Simulation summary

r²SCAN gives Mn2FeAlC [P4/mmm] an energy above the ground-state hull of 38 meV atom⁻¹, a cohesive energy per atom of 4.60 eV atom⁻¹, a DOS at the Fermi level of 0.32 per eV per atom, a bare Sommerfeld coefficient of 3.80 mJ/(mol K²) and a ρ of 5.69 g cm⁻³.
PBEsol+DMFT predicts that TaVSi [P-62m] has a linear specific heat coefficient γ of 13.317 mJ/(mol K²).